{"formula": "BaSrLa4Be2O10", "sg": "P21", "xc": "r2SCAN, quasi-harmonic to first order, at constant pressure, with the electrons' part, if any", "constant-pressure heat capacity Cp at room temperature computed with the r2SCAN functional [J/(mol K)]": 367}